Calculated properties

GGA-PBEsol gives Sr2ScBiO6 (P4/mmm) a volume of the conventional unit cell of 140.4 Å³, a number of formula units Z of 1 and a volume per atom of 14.04 Å³.

GGA-PBEsol gives SrCa3Ag4 (P3m1) a volume of the conventional unit cell of 245.9 Å³ and a number of formula units Z of 1.

GGA-PBEsol predicts that Ru2Ni (P-3m1) has a volume of the conventional unit cell (3 atoms) of 37.75 Å³ and a volume per atom of 12.58 Å³.

r²SCAN+U gives rutile CoF2 a volume of the conventional unit cell of 70.14 Å³ and a number of formula units Z of 2.

HSE06 gives KCN (R3m) a volume of the conventional unit cell (hexagonal axes) of 180.6 Å³ and a number of formula units Z of 3.

r²SCAN predicts that Ca3Al2Ge2 (Immm) has a volume of the conventional unit cell of 347.3 Å³ and a number of formula units Z of 2.

r²SCAN predicts that Pt2B (Pnnm) has a volume of the conventional unit cell (6 atoms) of 78.54 Å³.

r²SCAN gives ZrRhPdPt (Pmmm) a volume of the conventional unit cell of 63.22 Å³ and a number of formula units Z of 1.

WC predicts that PdGe2 (I4/mcm) has a volume of the conventional unit cell (12 atoms) of 202.3 Å³.

r²SCAN0 gives TlBH4 (F-43m) a volume of the conventional unit cell of 313.9 Å³, a number of atoms in the cell of 24 and a volume per atom of 13.08 Å³.

PET-OMat-S (machine-learned potential) gives ScTaO4 (P2_1/c) a volume of the conventional unit cell of 287.9 Å³ and a number of formula units Z of 4.

GGA-PBEsol predicts that Ni5PdIn2 (I4/mmm) has a volume of the conventional unit cell (16 atoms) of 209.4 Å³.

r²SCAN predicts that Cs10Cu9Br6Cl14 (P-1) has a volume of the conventional unit cell of 1399 Å³, a number of atoms in the cell of 39 and a volume per atom of 35.88 Å³.

r²SCAN+D3(BJ) predicts that CuGaSTe (R3m) has a volume of the conventional unit cell (hexagonal axes, Z = 3) of 253.1 Å³.

r²SCANh gives Ga4NP2As (Pm) a volume of the conventional unit cell (Z = 1) of 145.4 Å³.

r²SCAN gives Ti3ON (R-3) a volume of the conventional unit cell (hexagonal axes) of 333.9 Å³, a number of formula units Z of 6 and a volume per atom of 11.13 Å³.